{"compound": "BiLa3S3", "space_group": "No. 12", "method": "SevenNet-l3i5+D3(BJ) (machine-learned potential)", "bulk modulus [GPa]": 50}
{"compound": "Na2Pb2InBr7", "space_group": "Imm2", "method": "r²SCAN+rVV10", "mean Bader basin volume (Na) [Å³]": 9.8, "mean Bader basin volume (Pb) [Å³]": 24.5, "mean Bader basin volume (In) [Å³]": 39.2, "mean Bader basin volume (Br) [Å³]": 41.5}
{"compound": "Ac2BiIrO8", "space_group": "No. 2", "system": "at T = 600 K", "method": "DFT (r2SCAN)", "cubic forces at classical thermal displacements percent of harmonic": 21, "four phonon percent of heat carrying phonons scattering": 10, "tunnelling percent of conductivity": 9}
{"compound": "Bi2GeZr6", "space_group": "No. 189", "method": "DFT (r2SCAN)", "elastic constant (C11) [GPa]": 187, "elastic constant (C12) [GPa]": 91.2, "elastic constant (C13) [GPa]": 70.7, "elastic constant (C33) [GPa]": 175, "elastic constant (C44) [GPa]": 62.0}
{"compound": "CuSSb", "space_group": "No. 62", "method": "hybrid DFT (HSE06)", "calculated band gap [eV]": 0.62}
{"compound": "(001) P4Pa3Pd7 surface", "space_group": "No. 12", "method": "DFT (r2SCAN)", "surface energy [J/m2]": 1.29}
{"compound": "CaFeO5Ta", "space_group": "No. 15", "method": "r²SCAN+U and HSE06", "static dielectric constant": 31.9}
{"compound": "Ag2Co2La5", "space_group": "No. 64", "method": "DFT (r2SCAN)", "formation energy [eV/atom]": -0.04}
{"compound": "Hg6NaTl", "space_group": "No. 123", "method": "DFT (r2SCAN)", "mean Bader charge (Na) [e]": 0.83, "mean Bader charge (Hg) [e]": -0.19, "mean Bader charge (Tl) [e]": 0.31}
{"compound": "B2CaInO6", "space_group": "No. 148", "method": "DFT (r2SCAN)", "shear modulus [GPa]": 46.6, "Young's modulus [GPa]": 123, "Poisson ratio": 0.32, "density [g/cm³]": 3.92, "hydrostatic bulk modulus [GPa]": 106, "universal anisotropy index": 1.2}
{"compound": "Mg5Te6Zn", "space_group": "No. 162", "system": "uniaxial strain ∥ [0001]: +2%", "method": "hybrid DFT (HSE06)", "lowest optical phonon at the zone centre (negative if imaginary) [cm⁻¹]": 40.89}
{"compound": "AlAuSe2", "space_group": "No. 11", "method": "r²SCAN+rVV10", "nearest neighbours (Al–Se) [Å]": 2.34, "nearest neighbours (Au–Se) [Å]": 2.54}
{"compound": "MgO3V", "space_group": "No. 63", "method": "DFT (r2SCAN)", "share of the positive part of the expansion at 300 K that modes with a negative Grüneisen parameter cancel, by r2SCAN [%]": 72, "mean linear thermal expansion at 300 K in the full quasi-harmonic approximation by r2SCAN [10⁻⁶/K]": 1.4}
{"compound": "BaPbO3", "space_group": "Imma", "method": "r²SCAN + SOC", "remark": "The undoped crystal's own electrons and holes change the coefficient by 10 μV/K or more up to 10¹⁸ per cm³ at 300 K, up to 10²⁰ at 600 K and up to 10²⁰ at 900 K, and the second set's often at heavier doping and lower temperature too. Those values, of which some even have their sign reversed, hang on the gap, and on giving electrons and holes the same relaxation time. r2SCAN usually makes a gap too narrow. HSE06 gives these bands a gap of 0.49 eV", "undoped Seebeck coefficient with scattering by density of states (300 K) [μV/K]": -446, "undoped Seebeck coefficient with scattering by density of states (600 K) [μV/K]": -266, "undoped Seebeck coefficient with scattering by density of states (900 K) [μV/K]": -205}
{"compound": "(101) Ag2CdS3SeSn surface", "space_group": "No. 7", "method": "r²SCAN+rVV10", "surface energy [J/m2]": 0.47}
{"compound": "Ag2S2SeSn", "space_group": "No. 36", "method": "r²SCAN + SOC", "remark": "The undoped crystal's own electrons and holes change the coefficient by 10 μV/K or more up to 10¹⁹ per cm³ at 600 K and up to 10²⁰ at 900 K, and the second set's often at heavier doping and lower temperature too. Those values, of which some even have their sign reversed, hang on the gap, and on giving electrons and holes the same relaxation time. r2SCAN usually makes a gap too narrow. HSE06 gives these bands a gap of 1.04 eV", "undoped Seebeck coefficient (c, 300 K) [μV/K]": -558, "undoped Seebeck coefficient (c, 600 K) [μV/K]": -258, "undoped Seebeck coefficient (c, 900 K) [μV/K]": -163}
{"compound": "Ga2Nb", "space_group": "No. 62", "method": "DFT (r2SCAN)", "formation energy [eV/atom]": -0.38}
{"compound": "Mg2AgAu4Al", "space_group": "R-3m", "method": "DFT (r2SCAN)", "unscreened plasma energy of free electrons [eV]": 7.58, "least unscreened plasma energy over polarisations [eV]": 7.04, "plasmonic quality −ε1/ε2 at 633 nm": 0.95, "sunlight absorbed by an opaque piece [%]": 19, "daylight through a 10 nm film [%]": 19, "width of hyperbolic range [eV]": 0.00}
{"compound": "C14H13NO7", "space_group": "No. 4", "method": "r²SCAN+rVV10", "volume [Å³/atom]": 9.3}
{"compound": "ZnCdP4", "space_group": "Pc", "system": "+1.5% shear strain between [010] and [001]", "method": "DFT (r2SCAN)", "mean distance to the nearest neighbour [Å]": 2.266, "shortest distance from Zn to its first shell of neighbours [Å]": 2.376, "longest distance from Zn to its first shell of neighbours [Å]": 2.452}
{"compound": "ScAlN (Sc fraction 0.923)", "space_group": "No. 225", "system": "substitutionally disordered alloy", "method": "hybrid DFT (HSE06)", "calculated band gap [eV]": 1.06}
{"compound": "Ca2Ir3Si5", "space_group": "No. 15", "method": "DFT (r2SCAN)", "states at the Fermi level [per eV per atom]": 0.21}
{"compound": "Sb2Te3 on SnS2", "method": "HSE06 with r²SCAN's spin-orbit shift", "remark": "unreliable, as it has next to no gap", "calculated lower sheet's gap [eV]": 2.46, "calculated upper sheet's gap [eV]": 0.718}
{"compound": "Br6Rb4Sn", "space_group": "No. 167", "method": "r²SCAN+rVV10", "formation energy [eV/atom]": -1.69}
{"compound": "Pd4InSn2Sb", "space_group": "Pmm2", "method": "N12", "volume [Å³/atom]": 18.5}
{"compound": "(100) AlAs3Ga2 surface", "space_group": "No. 5", "system": "6.0-Å-thick slab", "method": "DFT-PBEsol", "surface ionization energy [eV]": 5.11}
{"compound": "Hf2InPt2Sb", "space_group": "No. 122", "method": "r²SCAN + SOC", "remark": "The undoped crystal's own electrons and holes change the coefficient by 10 μV/K or more up to 10¹⁸ per cm³ at 900 K, and the second set's often at heavier doping and lower temperature too. Those values hang on the gap, and on giving electrons and holes the same relaxation time. HSE06 gives these bands a gap of 1.10 eV", "undoped Seebeck coefficient (a, 600 K) [μV/K]": 28, "undoped Seebeck coefficient (a, 900 K) [μV/K]": -24, "undoped Seebeck coefficient (c, 600 K) [μV/K]": -48, "undoped Seebeck coefficient (c, 900 K) [μV/K]": -43}
{"compound": "BeMg2S3", "space_group": "No. 9", "method": "DFT (r2SCAN)", "volume [Å³/atom]": 19.6}
{"compound": "AgK2O12Pu3", "space_group": "No. 166", "method": "r²SCAN+U", "mean Bader basin volume (K) [Å³]": 21.0, "mean Bader basin volume (Ag) [Å³]": 18.8, "mean Bader basin volume (Pu) [Å³]": 13.1, "mean Bader basin volume (O) [Å³]": 15.4}
{"compound": "AlCdSbSe", "space_group": "No. 160", "method": "DFT (LDA)", "hole mass (harmonic mean over directions) [m_e]": 0.153}
{"compound": "Cu4HfMn", "space_group": "No. 216", "method": "DFT (r2SCAN)", "sizes of spin moments (with spin-orbit coupling, Mn) [μB]": 4.08, "net spin moment (with spin-orbit coupling) [μB per formula unit]": 4.12}
{"compound": "AsCu2FeO6", "space_group": "No. 1", "method": "hybrid DFT (HSE06)", "sizes of the largest moments within atomic spheres (Fe) [μB]": 3.96, "sizes of the largest moments within atomic spheres (Cu) [μB]": 0.76, "sizes of the largest moments within atomic spheres (O) [μB]": 0.20}